{"compound": "Ba3Al2Si3", "space_group": "Cmcm", "method": "vdW-DF3-opt2", "total spin moment [μB per formula unit]": 0.00}
{"compound": "Al1 Ge1 Ni6", "space_group": "#123", "method": "DFT (PBE)", "total spin moment [μB per formula unit]": 0.90}
{"compound": "Li1 Na1 O3 Si1", "space_group": "#9", "method": "DFT (r2SCAN)", "total spin moment [μB per formula unit]": 0.00}
{"compound": "Co4NiCu3", "space_group": "R-3m", "method": "AM05", "remark": "another spin order may be lower", "total spin moment [μB per formula unit]": 7.04}
{"compound": "L12 Fe3Ga", "method": "DFT (r2SCAN)", "total spin moment [μB per formula unit]": 7.30}
{"compound": "B2 Fe2 Ir1", "space_group": "#127", "method": "DFT (r2SCAN)", "total spin moment [μB per formula unit]": 0.00}
{"compound": "H6 Ir1 Na1 Pb1", "space_group": "#156", "method": "DFT (r2SCAN)", "total spin moment [μB per formula unit]": 0.00}
{"compound": "O9 Te4", "space_group": "#147", "method": "HSE06+D3", "total spin moment [μB per formula unit]": 0.00}
{"compound": "O7 P2 Te1", "space_group": "#14", "method": "r2SCAN+rVV10", "total spin moment [μB per formula unit]": 0.00}
{"compound": "Ga4 Pd6 Sr1", "space_group": "#187", "method": "DFT (r2SCAN)", "total spin moment [μB per formula unit]": 0.00}
{"compound": "Mo1 S3 Se1 V1", "space_group": "#156", "method": "PBE+D3(BJ)", "total spin moment [μB per formula unit]": 0.72}
{"compound": "Cl6 K1 Mn1 Na1", "space_group": "#149", "method": "hybrid DFT (HSE06)", "remark": "another spin order may be lower", "total spin moment [μB per formula unit]": 3.00}
{"compound": "Fe1 Ge1 K1 O4", "space_group": "#159", "method": "DFT (r2SCAN)", "total spin moment [μB per formula unit]": 0.00}
{"compound": "Cs4 Ni1 O5", "space_group": "#8", "method": "r2SCAN+U", "remark": "the magnetic order is undecided", "total spin moment [μB per formula unit]": 1.0}
{"compound": "Tl3CdCl5", "space_group": "C2/m", "method": "r2SCAN+rVV10", "total spin moment [μB per formula unit]": 0.00}
{"compound": "Rh3BSb", "space_group": "P63/mmc", "method": "DFT (r2SCAN)", "total spin moment [μB per formula unit]": 0.00}
{"compound": "C1 In2 O1 Ti4", "space_group": "#164", "method": "DFT (r2SCAN)", "remark": "the magnetic order is undecided", "total spin moment [μB per formula unit]": 0.00}
{"compound": "K3CoF6", "space_group": "Fm-3m", "method": "MS2", "total spin moment [μB per formula unit]": 0.00}
{"compound": "As2 Ge1 Te4", "space_group": "#160", "method": "r2SCAN+rVV10", "total spin moment [μB per formula unit]": 0.00}
{"compound": "NdCrO4", "space_group": "I41/amd", "method": "PBEsol+U", "remark": "other calculations of this phase find no net moment", "total spin moment [μB per formula unit]": 4.00}
{"compound": "Co5 Li4 O10", "space_group": "#12", "method": "DFT (r2SCAN)", "remark": "the magnetic order is undecided", "total spin moment [μB per formula unit]": 1.00}
{"compound": "Y3N", "space_group": "R-3", "method": "DFT (r2SCAN)", "total spin moment [μB per formula unit]": 0.00}
{"compound": "O6 Os2 Rb1", "space_group": "#227", "method": "r2SCAN+rVV10", "total spin moment [μB per formula unit]": 0.00}
{"compound": "copper antimony disulfide", "space_group": "#36", "method": "DFT (r2SCAN)", "total spin moment [μB per formula unit]": 0.00}